DFT results

Cd2SnSiAs4 [I-42m], at 300 K; r²SCAN+rVV10; frequency at which the normalised accumulated lattice thermal conductivity reaches 50%: 32 1/cm; frequency at which the normalised accumulated lattice thermal conductivity reaches 90%: 83 1/cm
BaF8Mg2Sr [I-4], T = 300 K; r²SCAN; frequency at which the normalised accumulated lattice thermal conductivity reaches 50%: 44 1/cm; frequency at which the normalised accumulated lattice thermal conductivity reaches 90%: 176 1/cm
H6K2MgRu [P-3m1], T = 300 K; r²SCAN; frequency at which the normalised accumulated lattice thermal conductivity reaches 50%: 67 1/cm; frequency at which the normalised accumulated lattice thermal conductivity reaches 90%: 177 1/cm
F6InNi [P-1], T = 600 K; r²SCAN+U; frequency at which the normalised accumulated lattice thermal conductivity reaches 50%: 51 1/cm; frequency at which the normalised accumulated lattice thermal conductivity reaches 90%: 158 1/cm
ScInIrO6 [P-31c], at 600 K; r²SCAN; frequency at which the normalised accumulated lattice thermal conductivity reaches 50%: 65 1/cm; frequency at which the normalised accumulated lattice thermal conductivity reaches 90%: 155 1/cm
AlGaMgSe3Te [P1], T = 300 K; r²SCAN+rVV10; frequency at which the normalised accumulated lattice thermal conductivity reaches 50%: 38 1/cm; frequency at which the normalised accumulated lattice thermal conductivity reaches 90%: 84 1/cm
CaZrV2O8 [I-4m2], at 600 K; r²SCAN; frequency at which the normalised accumulated lattice thermal conductivity reaches 50%: 88 1/cm; frequency at which the normalised accumulated lattice thermal conductivity reaches 90%: 308 1/cm
zincblende MnSe, T = 300 K; r²SCAN; frequency at which the normalised accumulated lattice thermal conductivity reaches 50%: 35 1/cm; frequency at which the normalised accumulated lattice thermal conductivity reaches 90%: 73 1/cm
AsNiO4 [I4_1md], T = 300 K; r²SCAN+U; frequency at which the normalised accumulated lattice thermal conductivity reaches 50%: 105 1/cm; frequency at which the normalised accumulated lattice thermal conductivity reaches 90%: 299 1/cm
O4WZn2 [C2/c], T = 300 K; r²SCAN+U; frequency at which the normalised accumulated lattice thermal conductivity reaches 50%: 49 1/cm; frequency at which the normalised accumulated lattice thermal conductivity reaches 90%: 331 1/cm
AgF6KRb [Cm], T = 300 K; r²SCAN; frequency at which the normalised accumulated lattice thermal conductivity reaches 50%: 43 1/cm; frequency at which the normalised accumulated lattice thermal conductivity reaches 90%: 108 1/cm
double perovskite Ba2CoMoO6, T = 600 K; r²SCAN+U; frequency at which the normalised accumulated lattice thermal conductivity reaches 50%: 73 1/cm; frequency at which the normalised accumulated lattice thermal conductivity reaches 90%: 287 1/cm
Te2TlY [R-3m], T = 300 K; r²SCAN+rVV10; frequency at which the normalised accumulated lattice thermal conductivity reaches 50%: 28 1/cm; frequency at which the normalised accumulated lattice thermal conductivity reaches 90%: 144 1/cm
Cu2GaAlSe2S2 [C2], at 600 K; r²SCAN; frequency at which the normalised accumulated lattice thermal conductivity reaches 50%: 33 1/cm; frequency at which the normalised accumulated lattice thermal conductivity reaches 90%: 60 1/cm
BaCuO7P2 [P-1], T = 300 K; r²SCAN; frequency at which the normalised accumulated lattice thermal conductivity reaches 50%: 52 1/cm; frequency at which the normalised accumulated lattice thermal conductivity reaches 90%: 215 1/cm
CuGaSeTe [R3m], T = 300 K; r²SCAN+rVV10; frequency at which the normalised accumulated lattice thermal conductivity reaches 50%: 40 1/cm; frequency at which the normalised accumulated lattice thermal conductivity reaches 90%: 78 1/cm
alpha-cristobalite GeO2, T = 600 K; r²SCAN; frequency at which the normalised accumulated lattice thermal conductivity reaches 50%: 59 1/cm; frequency at which the normalised accumulated lattice thermal conductivity reaches 90%: 194 1/cm
BaCa4Se5 [C2/m], T = 300 K; r²SCAN+rVV10; frequency at which the normalised accumulated lattice thermal conductivity reaches 50%: 52 1/cm; frequency at which the normalised accumulated lattice thermal conductivity reaches 90%: 120 1/cm
Mg14MnNiO16 [Pmmm], T = 600 K; r²SCAN+U; frequency at which the normalised accumulated lattice thermal conductivity reaches 50%: 93 1/cm; frequency at which the normalised accumulated lattice thermal conductivity reaches 90%: 320 1/cm
SrCaVF6 [P-31c], at 300 K; r²SCAN+U; frequency at which the normalised accumulated lattice thermal conductivity reaches 50%: 45 1/cm; frequency at which the normalised accumulated lattice thermal conductivity reaches 90%: 134 1/cm
SrVSi2O6 [C2/c], at 600 K; r²SCAN+U; frequency at which the normalised accumulated lattice thermal conductivity reaches 50%: 88 1/cm; frequency at which the normalised accumulated lattice thermal conductivity reaches 90%: 432 1/cm
CrN [P63/mmc], at 600 K; r²SCAN; frequency at which the normalised accumulated lattice thermal conductivity reaches 50%: 144 1/cm; frequency at which the normalised accumulated lattice thermal conductivity reaches 90%: 287 1/cm
Al2O7Sb2Sr [R32], T = 300 K; r²SCAN; frequency at which the normalised accumulated lattice thermal conductivity reaches 50%: 47 1/cm; frequency at which the normalised accumulated lattice thermal conductivity reaches 90%: 120 1/cm
FNSr2 [R-3m], T = 300 K; r²SCAN; frequency at which the normalised accumulated lattice thermal conductivity reaches 50%: 83 1/cm; frequency at which the normalised accumulated lattice thermal conductivity reaches 90%: 315 1/cm